DFT results

## Ga1 Sb3 Zr2 [P4̄m2]
r²SCAN results
r2SCAN plasma frequency: 3.88 eV
ρ(300 K) for 8 nm × 8 nm wire from r2SCAN: 44.1 μΩ cm
phonon-limited resistivity at 77 K from the Ziman formula (r2SCAN): 5.15 μΩ cm
r2SCAN phonon-limited TCR at 300 K: 0.356 % per K
Drude mean free time of electrons at 300 K from the r2SCAN functional: 10.6 fs
maximum-to-minimum directional resistivity ratio from the r²SCAN functional: 6.83

## Ca1 Zn2 [Imma]
r²SCAN results
r2SCAN plasma frequency: 4.68 eV
ρ(300 K) for 8 nm × 8 nm wire from r2SCAN: 35.7 μΩ cm
phonon-limited resistivity at 77 K from the Ziman formula (r2SCAN): 3.88 μΩ cm
r2SCAN phonon-limited TCR at 300 K: 0.35 % per K
Drude mean free time of electrons at 300 K from the r2SCAN functional: 10.6 fs
ratio of the resistivity along the least conductive direction to that along the most conductive: 1.42

## Ba1 Bi1 Pd1 [P6̄m2]
r²SCAN results
r2SCAN plasma frequency: 4.02 eV
ρ(300 K) for 8 nm × 8 nm wire from r2SCAN: 44.2 μΩ cm
phonon-limited resistivity at 77 K from the Ziman formula (r2SCAN): 10.35 μΩ cm
r2SCAN phonon-limited TCR at 300 K: 0.34 % per K
Drude mean free time of electrons at 300 K from the r2SCAN functional: 6.8 fs
ratio of the resistivity along the least conductive direction to that along the most conductive: 8.79

## Mo1 P1 Zr1 [P6̄2m]
r²SCAN results
r2SCAN plasma frequency: 2.42 eV
ρ(300 K) for 8 nm × 8 nm wire from r2SCAN: 50.5 μΩ cm
phonon-limited resistivity at 77 K from the Ziman formula (r2SCAN): 5.63 μΩ cm
r2SCAN phonon-limited TCR at 300 K: 0.39 % per K
electron momentum relaxation time at 300 K (Drude model): 15.7 fs
maximum-to-minimum directional resistivity ratio from the r²SCAN functional: 2.24

## In1 Li2 Pt1 [F4̄3m]
r²SCAN results
r2SCAN plasma frequency: 7.21 eV
ρ(300 K) for 8 nm × 8 nm wire from r2SCAN: 22.3 μΩ cm
phonon-limited resistivity at 77 K from the Ziman formula (r2SCAN): 1.66 μΩ cm
r2SCAN phonon-limited TCR at 300 K: 0.36 % per K
Drude mean free time of electrons at 300 K from the r2SCAN functional: 10.5 fs
maximum-to-minimum directional resistivity ratio from the r²SCAN functional: 1

## Mo1 Ni1 P2 [P6₃/mmc]
r²SCAN results
r2SCAN plasma frequency: 3.39 eV
ρ(300 K) for 8 nm × 8 nm wire from r2SCAN: 41.2 μΩ cm
phonon-limited resistivity at 77 K from the Ziman formula (r2SCAN): 2.49 μΩ cm
r2SCAN phonon-limited TCR at 300 K: 0.39 % per K
Drude mean free time of electrons at 300 K from the r2SCAN functional: 19.6 fs
maximum-to-minimum directional resistivity ratio from the r²SCAN functional: 1.02

## As1 Si1 Te2 Zr2 [P4̄m2]
r²SCAN results
r2SCAN plasma frequency: 3.75 eV
ρ(300 K) for 8 nm × 8 nm wire from r2SCAN: 26.8 μΩ cm
phonon-limited resistivity at 77 K from the Ziman formula (r2SCAN): 2.30 μΩ cm
r2SCAN phonon-limited TCR at 300 K: 0.382 % per K
Drude mean free time of electrons at 300 K from the r2SCAN functional: 19.2 fs
ratio of the resistivity along the least conductive direction to that along the most conductive: 26.73